DFT results

r2SCAN meta-GGA gives CaY3Au4 (R-3m) a mean Bader atomic volume of calcium of 13.5 Å^3, a mean Bader atomic volume of yttrium of 15.6 Å^3 and a mean Bader atomic volume of gold of 31.1 Å^3.
r2SCAN meta-GGA predicts that Mg3AgBi (P21/m) has a zz component of the Ag electric-field-gradient tensor in its principal axis system of 9.09 ×10²¹ V/m², an asymmetry parameter of the electric field gradient at Ag of 0.24, a zz component of the Bi electric-field-gradient tensor in its principal axis system of 31.5 ×10²¹ V/m², an asymmetry parameter of the electric field gradient at Bi of 0.14, a magnitude of the Bi quadrupole coupling constant of 321 MHz and a max. NQR freq. (Bi) of 53.5 MHz.
HSE06 hybrid DFT gives a slab cut parallel to the (11-20) plane of RbRuF6 (≈8 Å thick, F → Cl substitution at the outermost F sites) a maximum spin magnetic moment on a single atom of 1.830 Bohr magnetons.
r²SCAN+rVV10 gives Tl2TcBr2Cl4 (I4/mmm) an effective mass of conduction electrons within the a–b plane of 1.9 m_0 and an electron mass parallel to the c-axis of 10 m_0.
Experimentally, Sr2RuO4 (I4/mmm) has a = 3.875, c = 12.728 Å (K2NiF4 type). r2SCAN meta-GGA gives layered perovskite Sr2RuO4 an a-axis lattice constant of 3.890 angstrom and a length of lattice vector c of 12.691 angstrom.
r2SCAN meta-GGA predicts that BaHCl (P4/nmm) has an rms vibrational amplitude of barium along a single axis at T = 0 K of 0.040 angstrom, an rms vibrational amplitude of hydrogen along a single axis at T = 0 K of 0.147 angstrom and an rms vibrational amplitude of chlorine along a single axis at T = 0 K of 0.062 angstrom.
r²SCAN+rVV10 shifted to the HSE06 gap predicts that AgMg2InTe4 (I-42m) has a refractive index n (λ → ∞) of 2.57, a high-frequency dielectric constant ε∞ of 6.59, a 589 nm refractive index of 3.00, an optical anisotropy Δn in the long-wavelength limit of 0.028, a 589 nm birefringence of 0.066 and an optical absorption edge at 1 μm⁻¹ (direct transitions only) of 2.08 eV.
r²SCAN with hybrid band edges predicts that amorphous AlScO3 on 4H-SiC (remark: a learned potential made the glass) has a valence-band edge of 4H-SiC above that of AlScO3 of 2.313 eV.
PBEsol+DMFT gives La2NiZnC (P4/mmm) a maximum dynamically screened moment of a d shell in the paramagnetic state of 0.085 Bohr magnetons, a largest instantaneous d-shell magnetic moment of 1.103 Bohr magnetons and a mass enhancement m*/m of 1.084.
r2SCAN meta-GGA gives AuCrS4 (P2/m) a calculated E_gap of 0.23 eV.
r²SCAN with HSE06 band edges gives the point defect Li_Sr in cubic SrTiO3 (Pm-3m) (growth conditions most conducive to defect formation) (remark: The perfect crystal gains by a distortion that a defect or a carrier set off in another calculation, so it is probably unstable at 0 K, and these numbers are for the undistorted form) a formation energy with the Fermi level at midgap of 1.03 eV.
r2SCAN meta-GGA gives Y2Mn4Ga3C3 (C2) an average volume per atom of 13.6 Å³/atom.
r2SCAN meta-GGA gives BaSr2Ga (P4/mmm) a Ba 5d partial density of states at the Fermi level per eV per Ba atom of 0.70, a Sr 4d partial density of states at the Fermi level per eV per Sr atom of 0.36, a Ga 4s partial density of states at the Fermi level per eV per Ga atom of 0.026 and a Ga 4p partial density of states at the Fermi level per eV per Ga atom of 0.60.
r2SCAN meta-GGA gives LaRuZn2 (C2/c) a Bader partial charge averaged over La sites of 1.26 e, a Bader partial charge averaged over Ru sites of -0.91 e and a Bader partial charge averaged over Zn sites of -0.18 e.
r²SCAN with HSE06 band edges gives the point defect Sb_Sn in ordered ZnSn0.5Si0.5N2 (Pmn21) (in equilibrium with the competing phases the host would decompose into) (remark: further charges may be stable) a formation energy with the Fermi level at midgap of 0.92 eV.
r²SCAN+rVV10 with HSE06 band edges gives the point defect Ni_Hg in cinnabar (HgS) a ZPL for capture of a valence-band hole (initial charge state -1) of 1.69 eV, a Franck–Condon shift for hole capture at charge -1 of 0.35 eV, an average phonon energy for hole capture in charge state -1 of 20 meV, a lower bound on the HR factor for hole capture at charge -1 of 17.3, a classical activation barrier to radiationless hole capture at a centre of charge -1 of 1.29 eV and a luminescence band maximum for radiative capture of a hole by the defect with charge -1 of 1.34 eV.